{"compound": "In₃Pd₁₂Ta", "space_group": "P4/mmm", "method": "r²SCAN", "stiffness coefficient c11 [GPa]": 231, "stiffness coefficient c12 [GPa]": 145, "stiffness coefficient c13 [GPa]": 142, "stiffness coefficient c33 [GPa]": 220, "stiffness coefficient c44 [GPa]": 81.8, "stiffness coefficient c66 [GPa]": 90.1}
{"compound": "CuGeP₃Si", "space_group": "Cm", "method": "r2SCAN + SOC", "remark": "The undoped crystal's own electrons and holes change the coefficient by 10 μV/K or more up to 10²⁰ per cm³ at 300 K, up to 10²⁰ at 600 K and up to 10²⁰ at 900 K, and the second set's often at heavier doping and lower temperature too. Those values, of which some even have their sign reversed, hang on the overlap, and on giving electrons and holes the same relaxation time. r2SCAN can close a real gap. HSE06 gives these bands a gap of 0.37 eV", "S (undoped, highest-σ direction, 300 K) [μV K⁻¹]": -5, "S (undoped, highest-σ direction, 600 K) [μV K⁻¹]": -17, "S (undoped, highest-σ direction, 900 K) [μV K⁻¹]": -27, "zero-doping Seebeck coefficient at room temperature in the second most conductive principal direction [μV K⁻¹]": -83, "zero-doping Seebeck coefficient at 600 K in the second most conductive principal direction [μV K⁻¹]": -51, "zero-doping Seebeck coefficient at 900 K in the second most conductive principal direction [μV K⁻¹]": -36}
{"compound": "BiO₃Ti", "space_group": "Fd-3m", "method": "r2SCAN+U+rVV10", "crystal density [g/cm^3]": 7.70, "formation energy ΔEcp relative to the most competing phases [meV atom⁻¹]": 76, "D(EF) [per eV per atom]": 0.06}
{"compound": "GaTa4Te4Se4", "space_group": "F-43m", "method": "r2SCAN+rVV10", "remark": "In frozen waves, with the same functional and other k-points, the mode nearest to the one at 478i cm⁻¹ lies at 217i, so that frequency is doubtful; In frozen waves, with the same functional and other k-points, the mode nearest to the one at 244i cm⁻¹ lies at 217i, so that frequency is doubtful", "bulk modulus B [GPa]": 67}
{"compound": "SrIr2P2", "space_group": "P3221", "system": "holes", "method": "r2SCAN + SOC", "remark": "The undoped crystal's own electrons and holes change the coefficient by 10 μV/K or more up to 10¹⁸ per cm³ at 300 K, up to 10²⁰ at 600 K and up to 10²⁰ at 900 K, and the second set's often at heavier doping and lower temperature too. Those values, of which some even have their sign reversed, hang on the gap, and on giving electrons and holes the same relaxation time. r2SCAN usually makes a gap too narrow. HSE06 gives these bands a gap of 0.51 eV", "(S²σ/τ)_max at room temperature [×10¹⁰ W/(m K² s)]": 15, "(S²σ/τ)_max at T = 600 K [×10¹⁰ W/(m K² s)]": 27, "(S²σ/τ)_max at T = 900 K [×10¹⁰ W/(m K² s)]": 32}
{"compound": "BiFe₂O₈Sb", "space_group": "Immm", "method": "r²SCAN", "volume per atom [Å3/atom]": 11.6}
{"compound": "O₈PtS₂Sr", "space_group": "C2/m", "method": "r²SCAN", "first-order pressure coefficient of the electronic gap [meV/GPa]": -9.5, "theoretical volumetric deformation potential of the energy gap [eV]": 0.28, "theoretical dE_g^dir/d ln V [eV]": 0.26, "modulus of hydrostatic compression [GPa]": 29.4}
{"compound": "AuLi₄Tl₃", "space_group": "P4/mmm", "method": "r²SCAN", "theoretical band gap including spin-orbit coupling [eV]": 0.00}
{"compound": "Pt₄S₇Se₃Ta", "space_group": "P3m1", "system": "shear strain of +6.75% between the [1-100] and [0001] directions", "method": "HSE06+D3(BJ)", "theoretical Eg [eV]": 0.00}
{"compound": "Ba2AcSF5", "space_group": "P4/nmm", "method": "r²SCAN", "crystal density [g/cm^3]": 5.76, "formation energy ΔEcp relative to the most competing phases [meV atom⁻¹]": 18, "atomisation energy per atom [eV atom⁻¹]": 5.61}
{"compound": "F₁₁Np₂Sr", "space_group": "Ibam", "method": "r2SCAN+U", "EFG tensor eigenvalue Vzz for Sr [×10²¹ V/m²]": 3.19, "strontium electric field gradient (EFG) asymmetry parameter": 0.44, "magnitude of CQ(Sr) [MHz]": 23.6, "highest Sr NQR frequency [MHz]": 3.86}
{"compound": "Au(001) on Y2O3(110) (bixbyite structure)", "method": "r2SCAN+rVV10 with HSE06 band edges", "barrier height ΦBn [eV]": 3.31}
{"compound": "rhombohedral double perovskite Ba₂IrLaO₆", "method": "r²SCAN", "theoretical width of the forbidden gap in the insulating spin sub-band [eV]": 3.38}
{"compound": "Mo₅W₃", "space_group": "Cmmm", "method": "r²SCAN", "ε″ (interband, 3 eV)": 24, "ε″ (interband, 5 eV)": 26}
{"compound": "Ag₂F₆Tc", "space_group": "P4₂/mnm", "method": "r²SCAN", "hole effective mass mh* in the (001) plane [mₑ]": 8.5, "m*h,∥c [mₑ]": 3.6}
{"compound": "tetragonal TaMoN(001)/β-Mn-type Mo₃Al₂C(100) junction", "method": "r2SCAN+rVV10", "separation work [J m⁻²]": 3.01, "shortest nearest-neighbour distance across the interface [Å]": 1.96, "work function difference (TaMoN minus Mo₃Al₂C) [eV]": -1.79}